First-principles data

Crystal; Symmetry; System; Theory; Result
Pd5AuSn3; P63/mcm; -; r2SCAN; "Pd 4d orbital occupancy per atom 9.4; palladium 4d band centre (filled states only, Fermi level at zero) -3.22 eV; Au 5d orbital occupancy per atom 9.7; gold 5d band centre (filled states only, Fermi level at zero) -4.60 eV; Sn 5s orbital occupancy per atom 1.4; tin 5s band centre (filled states only, Fermi level at zero) -8.16 eV"
C49-TiSi2 on Ge(001); -; -; r²SCAN with HSE06 band edges; "n-type Schottky barrier height 0.42 eV; p-type Schottky barrier height 0.23 eV"
Ag₃PS₄; Pmn2₁, no. 31; -; r²SCAN+rVV10; "rigidity modulus 14 GPa; Young's modulus 40 GPa"
Pb₂TeBr₂; P3̄m1, no. 164; -; r²SCAN+rVV10; "exfoliation energy normalised by in-plane area 12.7 meV/Å^2; exfoliation energy 45 meV/atom; monolayer ionization potential 6.54 eV; electron affinity of the monolayer 4.36 eV"
beta-Sr₂GeN₂; -; -; r2SCAN; "spectral position of the reflectivity minimum 700 nm; minimum reflectance of the dip 18 %"
Ag₃TiF₉ (silver titanium fluoride); Cc, no. 9; -; r2SCAN; "Vzz at the Ti nucleus 2.26 ×10²¹ V/m²; asymmetry parameter of the electric field gradient at Ti 0.25; magnitude of e²qQ/h at the Ti site 13.5 MHz; highest ν_NQR(Ti) 2.87 MHz"
LiTeF₆; Fm3̄m, no. 225; constrained to the AgTeF₆ lattice; r2SCAN; density of electronic states g(E) within roughly 0.2 eV on either side of the Fermi level 0.531 states/eV per atom
Cs₂PdSe₈ (cesium palladium selenide); I4₁/acd, no. 142; lattice parameters and atomic positions from r2SCAN+rVV10; LC-ωPBE; theoretical band gap 6.81 eV